Task: estimate the SevenNet-0+D3(BJ) (machine-learned potential) result for paraelectric LN.
Answer: cell volume V (hexagonal axes) 326.2 Å³ and number of formula units Z 6